First-principles data

formula & symmetry & case & theory & remark & result \\
\hline
NaCuTe & P4/nmm, tetragonal & neutral V_Te defect, Te-rich & DFT (r2SCAN) & - & ΔE_f 2.61 eV \\
LaPtSb & P3m1 & - & r2SCAN+rVV10 & - & real relative permittivity (n² − k²) at 633 nm 5.1; imaginary part of the relative permittivity at 633 nm 12 \\
dihafnium sulfide & P63/mmc, hexagonal & Co_Hf defect, 1 in 16 & hybrid DFT (HSE06) & - & electronic DOS in a window of about ±0.4 eV centered on the Fermi energy 0.199 states/eV per atom; spin polarization near E_F -4.61 %; net spin magnetization integrated over the cell 2.235 Bohr magnetons; highest spin moment of any atom 2.290 Bohr magnetons \\
P3121 GeO2(10-10) on Pnma SrZnO2(001) & - & - & r2SCAN+rVV10 & - & shortest film–substrate distance 1.78 Å \\
YPd4CuAl2 & R-3m, rhombohedral & - & DFT (r2SCAN) & - & unscreened Drude plasma frequency ħω_p 5.46 eV; minimum unscreened plasma energy over polarizations 4.40 eV; lowest-energy plasmon 12.31 eV; plasmonic quality factor −ε_1/ε_2 at 633 nm 0.93; absorptance averaged over the solar spectrum in the opaque limit 32 %; luminous transmittance of a 10 nm thick film 39 % \\
HfSn2O6 & P-31m, trigonal & +2.4% uniaxial strain along [0001], other dimensions held & PET-MAD-S 1.6+D3(BJ) (machine-learned potential) & without LO-TO splitting & highest phonon wavenumber at q = 0 (without LO–TO splitting) 715 cm^-1 \\
Ge3SiO8 & P3221, trigonal & P_Si defect & r2SCAN with HSE06 band edges & further charges may be stable & ZPL energy for hole capture by the 0 charge state 4.92 eV; d_FC (hole capture, initial charge state 0) 2.19 eV; average phonon energy ⟨ħω⟩ for hole trapping at a defect of charge 0 63 meV; lower bound to the Huang-Rhys S factor for hole capture at a centre in charge state 0 35.0; classical hole capture barrier (q = 0) 0.85 eV; PL peak position for radiative hole capture by the 0 charge state 2.72 eV \\
Ba3Ce2UAs6 & C2/m & - & r2SCAN+rVV10 & - & size of the spin moment per cerium atom with spin-orbit interaction included 0.63 Bohr magnetons; size of the spin moment per uranium atom with spin-orbit interaction included 1.48 Bohr magnetons \\
YbFe4Sb12 & Im-3 & - & DFT (r2SCAN) & - & Yb-5d N(E_F) per eV per Yb atom 0.19; Yb-4f N(E_F) per eV per Yb atom 0.68; Fe-3d N(E_F) per eV per Fe atom 0.59; Sb-5s N(E_F) per eV per Sb atom 0.020; Sb-5p N(E_F) per eV per Sb atom 0.15 \\
CrFe & P4/nmm, tetragonal & - & DFT (r2SCAN) & - & resistivity–mean free path product along the worst axis 18.4 ×10⁻¹⁶ Ω m²; transport spin polarisation -17 % \\
CsTl2CuBr5 & I422, tetragonal & - & r2SCAN+U+rVV10 & - & E_above_hull 22 meV atom⁻¹; volumetric mass density 5.79 g/cm³; ΔE_f with SOC -0.997 eV per atom \\
Ag2GeTe3 & Imm2, orthorhombic & - & r2SCAN+rVV10 & - & B_0 47 GPa \\
Sr3Au3In8 & C2/m, monoclinic & - & DFT (r2SCAN) & - & resistivity–mean free path product along the worst axis 32.5 ×10⁻¹⁶ Ω m² \\
La3Mg2Sb3O14 & R-3m, rhombohedral & - & DFT (r2SCAN) & - & K/μ 1.79; longitudinal speed of sound 6.78 km s⁻¹; transverse sound velocity 3.84 km s⁻¹; average sound speed v_avg 4.27 km s⁻¹; Debye temperature 539 K; minimum phonon thermal conductivity 1.4 W/m·K \\
gallium bromide & P21/c, monoclinic & - & rev-vdW-DF2 & - & lattice parameter along the a axis 8.883 Å; b lattice parameter 5.554 Å; unit-cell edge length c 10.941 Å; lattice angle β 107.63 degrees \\
CaZnSn & P63/mmc & electrons & r2SCAN with spin–orbit coupling & The undoped crystal's own electrons and holes change the coefficient by 10 μV/K or more up to 10²¹ per cm³ at 300 K, up to 10²¹ at 600 K and up to 10²¹ at 900 K, and the second set's often at heavier doping and lower temperature too. Those values hang on the overlap, and on giving electrons and holes the same relaxation time. r2SCAN can close a real gap. HSE06 gives these bands no gap & S at carrier concentration 1e+18 cm⁻³ and T = 900 K -57 μV/K; S at carrier concentration 1e+19 cm⁻³ and T = 900 K -58 μV/K; S at carrier concentration 1e+20 cm⁻³ and T = 900 K -68 μV/K; S at carrier concentration 1e+21 cm⁻³ and T = 900 K -95 μV/K \\
stannite Cu2CdSiTe4 & - & P_Si defect, in the growth that favours it most & r2SCAN+rVV10 with HSE06 band edges & - & formation energy E_f of the defect with charge +1 for a Fermi level at the top of the valence band 1.20 eV; formation energy E_f of the defect with charge 0 for a Fermi level at the top of the valence band 1.83 eV; formation energy E_f of the defect with charge -1 for a Fermi level at the top of the valence band 2.85 eV \\
Y8FeIn3 & P63mc, hexagonal & - & DFT (r2SCAN) & - & μ_0M_s 0.026 T; spin polarisation at the Fermi level -5 % \\
KFeTi2O6 & C2/c, monoclinic & - & r2SCAN+U & - & total magnetic moment per atom 0.00 μB/atom \\
ScIn2 & Pnma & - & DFT (r2SCAN) & - & resistivity–mean free path product along the worst axis 24.6 ×10⁻¹⁶ Ω m² \\
O0.625Al0.25Si0.125 glass & - & C_O defect, mean over sites & hybrid DFT (HSE06) & this method failed its lab check; a learned potential made the glass; HSE06 spreads holes too much in silica & Hubbard correlation energy U_eff of the center with charge +1 0.08 eV; Hubbard correlation energy U_eff of the center with charge 0 0.39 eV; Hubbard correlation energy U_eff of the center with charge -1 0.86 eV \\
polar lithium osmate & - & - & hybrid DFT (HSE06) & - & calculated band gap E_g 1.67 eV \\
YVRh2Sb2 & Pmn21, orthorhombic & - & DFT (r2SCAN) & - & Y 4d orbital occupancy per atom 2.2; barycentre of the filled part of the Y 4d band referenced to the valence band edge E_v -2.31 eV; V 3d orbital occupancy per atom 3.8; barycentre of the filled part of the V 3d band referenced to the valence band edge E_v -1.76 eV; Rh 4d orbital occupancy per atom 8.4; barycentre of the filled part of the Rh 4d band referenced to the valence band edge E_v -2.80 eV \\
CsNaGe2Br6 & C2/c & - & r2SCAN+rVV10 & - & modulus of the sodium nuclear quadrupole coupling e²Qq/h 2.41 MHz; highest-frequency Na NQR line 1.24 MHz; Ge-site V_zz -9.56 ×10²¹ V/m²; Ge quadrupolar asymmetry parameter η_Q 0.45; modulus of the germanium nuclear quadrupole coupling e²Qq/h 45.3 MHz; highest-frequency Ge NQR line 7.42 MHz \\
Nb2RuPdSn2 & I-42d, tetragonal & - & r2SCAN shifted to the HSE06 gap & - & index of refraction at 589 nm for light polarized perpendicular to the c-axis 6.52; index of refraction along c at a wavelength of 589 nm 6.54 \\
CuAu5Ga4 & C2/m, monoclinic & - & DFT (r2SCAN) & - & resistivity–mean free path product along the worst axis 14.9 ×10⁻¹⁶ Ω m² \\
silicon(IV) oxide & C222, orthorhombic & - & DFT (r2SCAN) & signs depend on the cell's orientation & electronic term of the EO tensor element r41 0.04 pm/V; electronic term of the EO tensor element r63 0.04 pm/V; electronic term of the EO tensor element r52 0.04 pm/V \\
PbBi7O8Cl8 & P4mm & - & HSE06+D3 & - & ΔH_f -1.28 eV per atom \\
Hf2PdH2 & I4/mmm, tetragonal & (101) slab, 6.1 Å film & DFT (r2SCAN) & - & surface energy γ 1.96 J/m² \\
Na2Rh2SnO6 & C2/m, monoclinic & - & DFT (r2SCAN) & - & Na-site V_zz 0.79 ×10²¹ V/m²; Na quadrupolar asymmetry parameter η_Q 0.83; modulus of the sodium nuclear quadrupole coupling e²Qq/h 1.99 MHz; highest-frequency Na NQR line 1.10 MHz; Rh-site V_zz -2.20 ×10²¹ V/m²; Rh quadrupolar asymmetry parameter η_Q 0.68 \\
pyrite-type GeN2 & Pa-3 & at 20 GPa & DFT-PBEsol & - & static dielectric constant ε_0 13.7 \\
Cs2HfSe3 & Cmcm, orthorhombic & - & DFT-PBEsol & - & Θ_D (elastic) 129.5 K \\